First-principles data

Within r2SCAN, Co2Zr9S6 (P-62m) is found to have a volume of the conventional unit cell (17 atoms) of 365.2 Å³.
ZrNb3CN3 (P3m1) was studied in r2SCAN, where its unit cell volume (Z = 1) equals 88.82 Å³.
Mg4ZnSeS4 (R3m) was studied in HSE06, where its unit cell volume (hexagonal axes, 30 atoms) equals 684.9 Å³ and its volume per atom equals 22.83 Å³.
LaY2RhPd2Al3 (Amm2) was studied in r2SCAN, where its volume of the conventional unit cell equals 366.7 Å³, its number of atoms in the cell equals 18 and its volume per atom equals 20.37 Å³.
Within r2SCAN0, CsCl-type YCu is found to have a cell volume of 42.16 Å³, a number of atoms in the cell of 2 and a volume per atom of 21.08 Å³.
Within PBEsol, GeC5 (P3m1) is found to have a unit cell volume of 45.66 Å³, a number of formula units Z of 1 and a volume per atom of 7.609 Å³.
Within PBE, lithium gold chloride (Li3AuCl4) (I4/mmm) is found to have a unit cell volume (Z = 2) of 307.3 Å³.
Within r2SCAN, GdTiNbO6 (P21/c) is found to have a cell volume of 472.0 Å³, a number of formula units Z of 4 and a volume per atom of 13.11 Å³.
RuCu3Al4 (P4/mmm) was studied in r2SCAN, where its volume of the conventional unit cell (8 atoms) equals 104.3 Å³ and its volume per atom equals 13.04 Å³.
Ti6Fe7Cd16 (Fm-3m) was studied in PBE, where its volume of the unit cell equals 2141 Å³ and its number of formula units Z equals 4.
Within r2SCAN, Rb2PbCl6 (Fm-3m) is found to have a cell volume of 1079 Å³ and a number of formula units Z of 4.
rock-salt PbSe (Fm-3m) was studied in r2SCAN+rVV10, where its cell volume V (8 atoms) equals 231.6 Å³.
barium copper iron sulfide (BaCu2Fe2S5) (Imma) was studied in r2SCAN, where its unit cell volume (40 atoms) equals 847.6 Å³.
the Co-Al compound Co3Al2 (I4/mmm) was studied in PBEsol, where its unit cell volume equals 112.3 Å³ and its number of atoms in the cell equals 10.
KCd2F6 (P-31m) was studied in r2SCAN, where its unit cell volume (9 atoms) equals 160.9 Å³.
zinc palladium vanadium oxide (ZnPdV2O6) (C2/m) was studied in r2SCAN+U, where its conventional cell volume (Z = 2) equals 264.4 Å³.
Th2SbON (I-4m2) was studied in r2SCAN, where its volume of the unit cell (10 atoms) equals 212.0 Å³.
HfWS2Se2 (P3m1) was studied in PBE+D3(BJ), where its cell volume (6 atoms) equals 123.0 Å³.
sodium hafnium manganese hydride (NaHfMnH6) (F-43m) was studied in PBE, where its cell volume equals 276.5 Å³ and its number of atoms in the cell equals 36.
DyCuOSe (P4/nmm) was studied in HSE06, where its unit cell volume equals 131.4 Å³ and its number of formula units Z equals 2.
Ta2CN (Imm2) was studied in PBEsol, where its volume of the unit cell equals 87.68 Å³ and its number of formula units Z equals 2.
Within PBEsol, the V-Fe-Ni compound V2FeNi5 (Cmmm) is found to have a unit cell volume of 173.1 Å³ and a number of atoms in the cell of 16.
the Cu-Au-Sn compound Cu3AuSn6 (R-3m) was studied in HISS, where its unit cell volume (hexagonal axes) equals 645.0 Å³ and its number of atoms in the cell equals 30.
tantalum chloride (TaCl4) (C2/m) was studied in r2SCAN+D4, where its unit cell volume equals 500.0 Å³ and its number of formula units Z equals 4.
thorium tungsten oxide (ThW2O8) (I4/m) was studied in rev-vdW-DF2, where its unit cell volume equals 425.3 Å³, its number of atoms in the cell equals 22 and its volume per atom equals 19.33 Å³.
In3PAsN (Imm2) was studied in PBEsol, where its cell volume V (12 atoms) equals 269.2 Å³ and its volume per atom equals 22.43 Å³.
BaCo2Si (P63/mmc) was studied in LDA, where its unit cell volume (8 atoms) equals 149.4 Å³.
ScPo (P63/mmc) was studied in rev-vdW-DF2, where its unit cell volume (Z = 2) equals 112.3 Å³ and its volume per atom equals 28.06 Å³.
Within r2SCAN, NiCuAl (P4mm) is found to have a volume of the conventional unit cell of 70.02 Å³ and a number of formula units Z of 2.
Within r2SCAN+U, barium lutetium manganese oxide (BaLu2MnO5) (Pnma) is found to have a cell volume V of 489.2 Å³ and a number of atoms in the cell of 36.
Within HSE06, lithium zinc gallium oxide (LiZn3GaO5) (Pna21) is found to have a unit cell volume (Z = 4) of 459.6 Å³ and a volume per atom of 11.49 Å³.
gallium titanium fluoride (GaTiF6) (P-1) was studied in r2SCAN+U, where its cell volume (Z = 1) equals 100.2 Å³ and its volume per atom equals 12.53 Å³.